At the r2SCAN+rVV10 level, triclinic C₁₈H₂₆MgN₈O₁₀S₂ (P-1) shows a closest C–S contact distance of 1.72 Å and a closest Mg–O contact distance of 2.04 Å. At the r2SCAN+U+rVV10 level, monoclinic Mn₃Ga₂Br₈ (C2/m) shows a closest Mn–Br contact distance of 2.65 Å and a closest Ga–Br contact distance of 2.97 Å. At the r2SCAN+rVV10 level, hexagonal CrNb₃Te₆ (P6₃22) shows a closest Cr–Te contact distance of 2.74 Å and a closest Nb–Te contact distance of 2.79 Å. According to r2SCAN+rVV10, tetragonal RbNa₂AsS₄ (I-42m) has a closest As–S contact distance of 2.17 Å, a closest Na–S contact distance of 2.75 Å and a closest Rb–S contact distance of 3.45 Å. At the DFT (r2SCAN) level, La3CuGe3 (Imm2) shows a closest Cu–Ge contact distance of 2.37 Å, a nearest-neighbour spacing d(Ge–Ge) of 2.62 Å, a closest La–Cu contact distance of 3.10 Å and a closest La–Ge contact distance of 3.16 Å. According to DFT (r2SCAN), AgCuNi2F8 (Cmmm) has a closest Cu–F contact distance of 1.93 Å, a closest Ni–F contact distance of 1.96 Å and a closest Ag–F contact distance of 2.18 Å. At the DFT (r2SCAN) level, tetragonal U₂O₂Te (I4/mmm) shows a closest U–O contact distance of 2.35 Å and a closest U–Te contact distance of 3.44 Å. At the r2SCAN+U level, FrK2VO4 (I-42m) shows a closest V–O contact distance of 1.72 Å, a closest K–O contact distance of 2.63 Å and a closest Fr–O contact distance of 3.28 Å. At the DFT (r2SCAN) level, orthorhombic CsPrMo₂O₈ (Pccm) shows a closest Mo–O contact distance of 1.72 Å, a closest Pr–O contact distance of 2.42 Å and a closest Cs–O contact distance of 3.14 Å. According to r2SCAN+rVV10, Ba2CuHfS5 (Cmc21) has a closest Cu–S contact distance of 2.21 Å, a closest Hf–S contact distance of 2.47 Å and a closest Ba–S contact distance of 3.04 Å. According to r2SCAN+rVV10, Cs2TlPCl6 (Fm-3m) has a closest P–Cl contact distance of 2.41 Å, a closest Tl–Cl contact distance of 2.95 Å and a closest Cs–Cl contact distance of 3.80 Å. According to DFT (r2SCAN), cubic ScCuAuIn (F-43m) has a closest Cu–In contact distance of 2.84 Å, a closest Sc–Au contact distance of 2.84 Å and a closest Sc–Cu contact distance of 2.84 Å. At the DFT (r2SCAN) level, monoclinic NbMo₅ (C2/m) shows a nearest-neighbour spacing d(Mo–Mo) of 2.73 Å and a closest Nb–Mo contact distance of 2.74 Å. At the r2SCAN+rVV10 level, triclinic Cu(C₂SO₄F₃)₂·4H₂O (P-1) shows a closest H–O contact distance of 0.97 Å, a closest C–O contact distance of 1.23 Å, a closest C–F contact distance of 1.34 Å, a closest S–O contact distance of 1.42 Å, a closest S–F contact distance of 1.57 Å and a closest Cu–O contact distance of 1.95 Å. At the DFT (r2SCAN) level, SrSc2F8 (C2/m) shows a closest Sc–F contact distance of 2.11 Å and a closest Sr–F contact distance of 2.54 Å. At the DFT (r2SCAN) level, NaRhTeO6 (P-31c) shows a closest Te–O contact distance of 1.94 Å, a closest Rh–O contact distance of 1.96 Å and a closest Na–O contact distance of 2.42 Å.